Calculated properties

At the PBEsol level, CaZn3O4 in Amm2 (remark: doubtful: it relaxed to a cell whose proportions differ from the given one's by over 8%) shows a cell volume of 208.9 Å³, a number of formula units Z of 2 and a volume per atom of 13.05 Å³. At the rVV10 level, α-GeS shows a volume of the conventional unit cell (8 atoms) of 177.8 Å³.